Computed values

crystal, symmetry, theory, remark, result
Nb2 W1, I4/mmm, DFT (PBEsol), -, unit-cell volume (6 atoms) 100.8 Å³; volume per atom 16.80 Å³
TeO2, Fdd2, hybrid DFT (HSE06), -, unit-cell volume 787.2 Å³; number of atoms in the cell 48; volume per atom 16.40 Å³
As2 Ga2 In1 N1, P3m1, DFT (PBE), -, unit-cell volume 128.2 Å³; number of formula units Z 1; volume per atom 21.37 Å³
GeSb2Se2Te2, R3m, rev-vdW-DF2, -, "unit-cell volume (hexagonal axes, 21 atoms) 593.9 Å³; volume per atom 28.28 Å³"
K3 Ni1 O3, C2/m, PBE+U, -, unit-cell volume (Z = 4) 507.6 Å³
Cd2GeSiO6, R3, MACE-MPA-0 (machine-learned potential), -, "unit-cell volume (hexagonal axes, 30 atoms) 338.1 Å³"
tetragonal scheelite bismuth vanadium tetraoxide, -, DFT (r2SCAN), -, unit-cell volume 304.8 Å³; number of atoms in the cell 24
antimony sesquioxide, P-42_1c, DFT (PBEsol), doubtful, unit-cell volume (20 atoms) 303.7 Å³
Ga2PAs, P-4m2, DFT (PBEsol), -, unit-cell volume (8 atoms) 170.7 Å³
Mn2NiPd6, Fmmm, DFT (r2SCAN), -, unit-cell volume (36 atoms) 517.3 Å³
Ba4 Na1 O1 Sb3, I4/mcm, r2SCAN+rVV10, -, unit-cell volume (36 atoms) 1246 Å³
Cs1 Cu1 Se3 Zr1, Cmcm, hybrid DFT (HSE06), -, unit-cell volume (Z = 4) 652.3 Å³
In3 La1 Rh2, P6/mmm, DFT (r2SCAN), -, unit-cell volume (Z = 1) 130.0 Å³
Ag1 Ni1 Pt2 Sc4, R-3m, DFT (r2SCAN), -, unit-cell volume (hexagonal axes) 424.1 Å³; number of atoms in the cell 24
ScGe2NbO8, I-4, DFT (PBEsol), -, unit-cell volume (24 atoms) 239.0 Å³
D019 WIr3, P63/mmc, AM05, -, unit-cell volume (Z = 2) 113.8 Å³